First-principles data

r2SCAN predicts that La2PdPtAu (No. 11) has a conventional cell volume (Z = 2) of 241.4 Å³.
r2SCAN+rVV10 gives NaCl-type AgF a conventional cell volume of 116.7 Å³ and a number of formula units Z of 4.
r2SCAN+D3(BJ) gives Ba3MoO6 (C2/m) a conventional cell volume of 333.9 Å³ and a number of formula units Z of 2.
r2SCAN+D3(BJ) gives HfTaSnTe6 (No. 156) a conventional cell volume (9 atoms) of 271.7 Å³.
PET-MAD-S 1.6 (machine-learned potential) gives BaSi6N8 (No. 44) a conventional cell volume (Z = 2) of 359.1 Å³.
PBE predicts that rock-salt TiN (Fm-3m) has a conventional cell volume of 76.58 Å³, a number of atoms in the cell of 8 and a volume per atom of 9.572 Å³.
r2SCAN predicts that Ru2Co (No. 189) has a conventional cell volume (Z = 2) of 74.60 Å³ and a volume per atom of 12.43 Å³.
GFN1-xTB (tight binding) gives Ge2Si (No. 156) a conventional cell volume of 281.6 Å³, a number of formula units Z of 4 and a volume per atom of 23.47 Å³.
PBEsol predicts that Ta5V (No. 123) has a conventional cell volume of 101.4 Å³ and a number of formula units Z of 1.
PBE+U gives Cs3Fe2ZnF9 (No. 194) a conventional cell volume (30 atoms) of 504.3 Å³ and a volume per atom of 16.81 Å³.
r2SCAN+D4 gives CaZnSi2N4 (I-4) a conventional cell volume (16 atoms) of 177.8 Å³.
BLYP predicts that Pd2InTe (No. 187) has a conventional cell volume of 92.51 Å³ and a number of atoms in the cell of 4.
r2SCAN gives PrThAl4 (P6/mmm) a conventional cell volume (6 atoms) of 143.4 Å³.
HSE06 predicts that SrEuAg2Cu2Ge4 (No. 21) has a conventional cell volume of 401.4 Å³ and a number of formula units Z of 2.
LDA predicts that CdHg2Zn2Te5 (No. 160) has a conventional cell volume (hexagonal axes) of 926.4 Å³ and a number of formula units Z of 3.
PBEsol predicts that K2MnF5 (No. 123) (remark: not the ground state) has a conventional cell volume of 136.0 Å³ and a number of formula units Z of 1.
r2SCAN+U gives VICl2 (No. 2) a conventional cell volume (8 atoms) of 240.6 Å³.
PBE+D3(BJ) gives BiSb7Te12 (No. 160) a conventional cell volume (hexagonal axes) of 1901 Å³, a number of atoms in the cell of 60 and a volume per atom of 31.68 Å³.
MACE-MPA-0 (machine-learned potential) predicts that Sr2PbO4 (No. 55) has a conventional cell volume (Z = 2) of 225.7 Å³.
r2SCAN gives SrCaU2O8 (R-3m) a conventional cell volume (hexagonal axes) of 475.9 Å³ and a number of formula units Z of 3.
PBEsol gives Sc3As2 (Pnma) a conventional cell volume of 395.8 Å³, a number of formula units Z of 4 and a volume per atom of 19.79 Å³.
r2SCAN gives YSn3 (No. 63) a conventional cell volume (16 atoms) of 428.3 Å³.
MACE-MPA-0+D3(BJ) (machine-learned potential) gives 1T-HfSe2 (No. 164) a conventional cell volume of 71.74 Å³ and a number of formula units Z of 1.
LDA gives Au2Ga (No. 194) a conventional cell volume (Z = 2) of 109.6 Å³.
r2SCAN predicts that Np2Ni3As4 (No. 6) has a conventional cell volume of 157.2 Å³ and a number of atoms in the cell of 9.
r2SCAN gives Sn2Zn2Se3Te (No. 123) a conventional cell volume of 193.8 Å³ and a number of formula units Z of 1.
SevenNet-0 (machine-learned potential) predicts that Ga2YAl2N5 (No. 8) has a conventional cell volume of 204.5 Å³ and a number of atoms in the cell of 20.
LDA predicts that MgPtCuIn (No. 216) has a conventional cell volume (Z = 4) of 249.7 Å³.
PBE+D3 predicts that zincblende HgSe has a conventional cell volume (8 atoms) of 235.1 Å³.
HSE06+D3 gives Li3Bi (No. 225) a conventional cell volume (Z = 4) of 264.5 Å³ and a volume per atom of 16.53 Å³.
r2SCAN predicts that Ca2Sc4O7 (No. 2) has a conventional cell volume (13 atoms) of 160.7 Å³.
HSE06 predicts that Ti3Ga3Al2 (Pmmm) has a conventional cell volume of 124.8 Å³ and a number of atoms in the cell of 8.